r²SCAN predicts that Ni<sub>5</sub>Y<sub>2</sub>Si<sub>4</sub> (space group Fmmm) has a real part of the dielectric function at 633 nm of 0.47 and an ε<sub>2</sub> at 633 nm of 8.7.
r²SCAN predicts that Sr2AgZn3Sn4 (space group P-4m2) has a real part of the dielectric function at 633 nm of 3.6 and an ε<sub>2</sub> at 633 nm of 21.
r²SCAN gives Ga<sub>5</sub>Rh<sub>3</sub>Sr<sub>2</sub> (space group Ibam) a real part of the dielectric function at 633 nm of -6.5 and an ε<sub>2</sub> at 633 nm of 15.
r²SCAN predicts that Rh<sub>5</sub>Sr<sub>8</sub> (space group Pm-3m) has a real part of the dielectric function at 633 nm of -5.6 and an ε<sub>2</sub> at 633 nm of 12.
r²SCAN predicts that ZrVMn4 (space group R3m) has a real part of the dielectric function at 633 nm of 3.2 and an ε<sub>2</sub> at 633 nm of 28.
r²SCAN predicts that Sc<sub>4</sub>Y<sub>3</sub>S<sub>8</sub> (space group C2/m) has a real part of the dielectric function at 633 nm of -1.4 and an ε<sub>2</sub> at 633 nm of 1.5.
r²SCAN predicts that AlRh<sub>3</sub>Hf<sub>2</sub> (space group P-3m1) has a real part of the dielectric function at 633 nm of 2.0 and an ε<sub>2</sub> at 633 nm of 14.
r²SCAN predicts that La3Si2O (space group C2/c) has a real part of the dielectric function at 633 nm of 8.5 and an ε<sub>2</sub> at 633 nm of 13.
r²SCAN predicts that Pd4AuAl (space group Cmmm) has a real part of the dielectric function at 633 nm of -8.3 and an ε<sub>2</sub> at 633 nm of 18.
r²SCAN+rVV10 gives Pr2BiN (space group P4/nmm) a real part of the dielectric function at 633 nm of 12 and an ε<sub>2</sub> at 633 nm of 9.0.
r²SCAN+rVV10 gives Ag2PdGeSe4 (space group I-4) a real part of the dielectric function at 633 nm of 1.7 and an ε<sub>2</sub> at 633 nm of 4.4.
r²SCAN gives ScTaP2 (space group R3m) a real part of the dielectric function at 633 nm of 8.6 and an ε<sub>2</sub> at 633 nm of 20.